First-principles data

r²SCAN gives B-doped SiGe (5% Ge, [B] = 10^20.41 cm⁻³) grown at 900 °C (remark: an upper limit) a log₁₀ of the charge carried by compensating defects in e per cm³ of 12.